First-principles data

Crystal	Symmetry	Method	Result
rhombohedral SrPd4O8	R-3m	r2SCAN	average on-site IFC (Sr) 89 N/m; average on-site IFC (Pd) 476 N/m; average on-site IFC (O) 200 N/m
hexagonal La3NiInS7	P6_3	r2SCAN	average on-site IFC (La) 112 N/m; average on-site IFC (Ni) 73 N/m; average on-site IFC (In) 179 N/m; average on-site IFC (S) 104 N/m
tetragonal Ba2CuIrO6	I4/m	r2SCAN	average on-site IFC (Ba) 107 N/m; average on-site IFC (Cu) 140 N/m; average on-site IFC (Ir) 638 N/m; average on-site IFC (O) 158 N/m
monoclinic ZnFe(PO4)2	P2_1/m	r²SCAN+U	average on-site IFC (Zn) 155 N/m; average on-site IFC (Fe) 225 N/m; average on-site IFC (P) 806 N/m; average on-site IFC (O) 311 N/m
orthorhombic CoTeO3	Pnma	r²SCAN+U	average on-site IFC (Co) 138 N/m; average on-site IFC (Te) 425 N/m; average on-site IFC (O) 183 N/m
orthorhombic FePd5	Cmmm	r2SCAN	average on-site IFC (Fe) 83 N/m; average on-site IFC (Pd) 148 N/m
NaAuO2	Cmcm	r2SCAN	average on-site IFC (Na) 43 N/m; average on-site IFC (Au) 483 N/m; average on-site IFC (O) 210 N/m
trigonal CsFe3(SeO3)2F6	P-3m1	r²SCAN+U	average on-site IFC (Cs) 26 N/m; average on-site IFC (Fe) 294 N/m; average on-site IFC (Se) 544 N/m; average on-site IFC (O) 240 N/m; average on-site IFC (F) 111 N/m
trigonal Ba3SrRu2O9	P-3m1	r2SCAN	average on-site IFC (Ba) 80 N/m; average on-site IFC (Sr) 195 N/m; average on-site IFC (Ru) 543 N/m; average on-site IFC (O) 171 N/m
monoclinic Sr2B2O5	P2_1/c	r2SCAN	average on-site IFC (Sr) 127 N/m; average on-site IFC (B) 619 N/m; average on-site IFC (O) 328 N/m
tetragonal Mg2ZnWN4	I-42m	r2SCAN	average on-site IFC (Mg) 176 N/m; average on-site IFC (Zn) 122 N/m; average on-site IFC (W) 798 N/m; average on-site IFC (N) 287 N/m
monoclinic Nb9MoO25	C2	r²SCAN+U	average on-site IFC (Nb) 456 N/m; average on-site IFC (Mo) 927 N/m; average on-site IFC (O) 213 N/m